When the (100) facet of Ga2HfTi2 [P4/mbm, #127] (3.6 Å film) is calculated with PBEsol+DMFT, the electronic heat capacity coefficient is 19.130 mJ/(mol K²).
We ran PBEsol+DMFT on AlTiZn [P6_3/mmc, #194] and found that its electronic heat capacity coefficient is 4.065 mJ/(mol K²).
We ran PBEsol+DMFT on Ca2Pt3Ru [R-3m, #166] and found that its electronic heat capacity coefficient is 15.666 mJ/(mol K²).
When V7Cu [I4/mmm] is calculated with PBEsol+DMFT, the electronic heat capacity coefficient is 32.616 mJ/(mol K²).
We ran PBEsol+DMFT on Cl2Cu3Se2 [I2_13, #199] and found that its electronic heat capacity coefficient is 13.867 mJ/(mol K²).
When Co3RuAg6Cu6 [Pm] is calculated with PBEsol+DMFT, the electronic heat capacity coefficient is 145.09 mJ/(mol K²).
We ran PBEsol+DMFT on Co2LiSi [Fm-3m, #225] and found that its electronic heat capacity coefficient is 4.788 mJ/(mol K²).
We ran PBEsol+DMFT on Al3CuTi2 [R-3m, #166] (+0.75% biaxial strain in the (11-20) plane) and found that its electronic heat capacity coefficient is 18.756 mJ/(mol K²).
When the (001) facet of C2CrSc2 [C2/m, #12] (5.5 Å film) is calculated with PBEsol+DMFT, the electronic heat capacity coefficient is 8.805 mJ/(mol K²).
We ran PBEsol+DMFT on MnTiW2 [P4/nmm, #129] and found that its electronic heat capacity coefficient is 5.752 mJ/(mol K²).
We ran PBEsol+DMFT on the (100) facet of CoGeSiTi [Pmn2_1, #31] (5.7 Å film) and found that its electronic heat capacity coefficient is 9.560 mJ/(mol K²).
When Nb4W2CoNi [R-3m] (-1% biaxial strain in the (0001) plane) is calculated with PBEsol+DMFT (remark: doubtful: differences from other cells or methods may come from unequal k-meshes, smearings or other settings), the electronic heat capacity coefficient is 30.688 mJ/(mol K²).